Calculated properties

hexagonal Ni6Ge2P in #189; r²SCAN; G: 65.7 GPa; Young's modulus of elasticity: 177 GPa; lateral contraction ratio ν: 0.35; density: 8.50 g/cm^3; K: 192 GPa; universal anisotropy index A^U: 1.1
monoclinic HfMoO4(20-1) in #12; PBEsol; WF: 5.04 eV